| compound | symmetry | method | result |
|---|---|---|---|
| yttrium silver silicide Y₂Ag₂Si₃ | Cmcm | r²SCAN | unscreened Drude plasma frequency ħω_p 2.84 eV; lowest unscreened intraband plasma energy over electric-field directions 2.05 eV; ħω of the lowest plasmon 14.73 eV; percentage of solar radiation absorbed by an opaque slab 49 %; luminous transmittance of a 10 nm thick film 22 %; spectral extent of optical hyperbolicity 0.00 eV |
| BaAg intermetallic | Pm3̄m | r²SCAN | unscreened Drude plasma frequency ħω_p 4.92 eV; ħω of the lowest plasmon 6.65 eV; percentage of solar radiation absorbed by an opaque slab 50 %; luminous transmittance of a 10 nm thick film 44 %; interband ε2 averaged over 800–2500 nm 2.7 |
| Ba₃Ag₉Ga₂ intermetallic | Immm | r²SCAN | unscreened Drude plasma frequency ħω_p 3.48 eV; lowest unscreened intraband plasma energy over electric-field directions 3.17 eV; ħω of the lowest plasmon 7.77 eV; −Re(ε)/Im(ε) at a wavelength of 633 nm 0.76; percentage of solar radiation absorbed by an opaque slab 33 %; luminous transmittance of a 10 nm thick film 33 % |
| Ag₂In₂Ga intermetallic | C2/m | r²SCAN | unscreened Drude plasma frequency ħω_p 7.32 eV; lowest unscreened intraband plasma energy over electric-field directions 6.99 eV; ħω of the lowest plasmon 10.63 eV; −Re(ε)/Im(ε) at a wavelength of 633 nm 1.2; percentage of solar radiation absorbed by an opaque slab 19 %; luminous transmittance of a 10 nm thick film 17 % |
| Pd₃AgAu₄ intermetallic | I4/mmm | r²SCAN | unscreened Drude plasma frequency ħω_p 5.42 eV; lowest unscreened intraband plasma energy over electric-field directions 4.79 eV; −Re(ε)/Im(ε) at a wavelength of 633 nm 0.54; percentage of solar radiation absorbed by an opaque slab 34 %; luminous transmittance of a 10 nm thick film 31 %; spectral extent of optical hyperbolicity 0.00 eV |
| silver hafnium sulfide AgHf₂S₄ | Fd3̄m | r²SCAN | unscreened Drude plasma frequency ħω_p 2.96 eV; ħω of the lowest plasmon 19.33 eV; percentage of solar radiation absorbed by an opaque slab 71 %; luminous transmittance of a 10 nm thick film 75 %; interband ε2 averaged over 800–2500 nm 1.8 |
| ScPd5Se | P4/mmm | r²SCAN | unscreened Drude plasma frequency ħω_p 2.96 eV; lowest unscreened intraband plasma energy over electric-field directions 2.82 eV; −Re(ε)/Im(ε) at a wavelength of 633 nm 0.06; percentage of solar radiation absorbed by an opaque slab 44 %; luminous transmittance of a 10 nm thick film 23 %; spectral extent of optical hyperbolicity 0.00 eV |
| SrVCoAs2 | I-4m2 | r²SCAN | unscreened Drude plasma frequency ħω_p 2.12 eV; lowest unscreened intraband plasma energy over electric-field directions 0.99 eV; ħω of the lowest plasmon 15.39 eV; percentage of solar radiation absorbed by an opaque slab 62 %; luminous transmittance of a 10 nm thick film 38 %; spectral extent of optical hyperbolicity 0.00 eV |
| Sc5Rh4In | P4/mmm | r²SCAN | unscreened Drude plasma frequency ħω_p 3.87 eV; lowest unscreened intraband plasma energy over electric-field directions 3.80 eV; ħω of the lowest plasmon 11.57 eV; −Re(ε)/Im(ε) at a wavelength of 633 nm 0.24; percentage of solar radiation absorbed by an opaque slab 43 %; luminous transmittance of a 10 nm thick film 39 % |
| titanium nickel boride Ti₂NiB₂ | P4/mbm | r²SCAN | unscreened Drude plasma frequency ħω_p 2.75 eV; lowest unscreened intraband plasma energy over electric-field directions 2.42 eV; ħω of the lowest plasmon 19.85 eV; percentage of solar radiation absorbed by an opaque slab 46 %; luminous transmittance of a 10 nm thick film 17 %; spectral extent of optical hyperbolicity 0.00 eV |
| LaNi₂Sn intermetallic | Pnma | r²SCAN | unscreened Drude plasma frequency ħω_p 2.11 eV; lowest unscreened intraband plasma energy over electric-field directions 1.64 eV; ħω of the lowest plasmon 12.91 eV; −Re(ε)/Im(ε) at a wavelength of 633 nm 0.01; percentage of solar radiation absorbed by an opaque slab 45 %; luminous transmittance of a 10 nm thick film 24 % |
| ScPdGa₂ intermetallic | Cmcm | r²SCAN | unscreened Drude plasma frequency ħω_p 4.36 eV; lowest unscreened intraband plasma energy over electric-field directions 4.08 eV; ħω of the lowest plasmon 14.13 eV; −Re(ε)/Im(ε) at a wavelength of 633 nm 0.03; percentage of solar radiation absorbed by an opaque slab 43 %; luminous transmittance of a 10 nm thick film 25 % |
| CaPt8P2 | C2/m | r²SCAN | unscreened Drude plasma frequency ħω_p 3.96 eV; lowest unscreened intraband plasma energy over electric-field directions 3.15 eV; −Re(ε)/Im(ε) at a wavelength of 633 nm 0.21; percentage of solar radiation absorbed by an opaque slab 39 %; luminous transmittance of a 10 nm thick film 24 %; spectral extent of optical hyperbolicity 0.00 eV |
| ReOBr₄ | I4/m | r²SCAN+rVV10 | unscreened Drude plasma frequency ħω_p 0.71 eV; percentage of solar radiation absorbed by an opaque slab 61 %; spectral extent of optical hyperbolicity 1.07 eV; interband ε2 averaged over 800–2500 nm 8.8 |
| Ti₅TaRu₆ intermetallic | Immm | r²SCAN | unscreened Drude plasma frequency ħω_p 4.36 eV; lowest unscreened intraband plasma energy over electric-field directions 4.23 eV; ħω of the lowest plasmon 10.68 eV; percentage of solar radiation absorbed by an opaque slab 44 %; luminous transmittance of a 10 nm thick film 11 %; spectral extent of optical hyperbolicity 0.00 eV |
| Ba3In2Ge4 | C2/m | r²SCAN | unscreened Drude plasma frequency ħω_p 3.30 eV; lowest unscreened intraband plasma energy over electric-field directions 2.85 eV; ħω of the lowest plasmon 10.81 eV; percentage of solar radiation absorbed by an opaque slab 57 %; luminous transmittance of a 10 nm thick film 31 %; spectral extent of optical hyperbolicity 0.00 eV |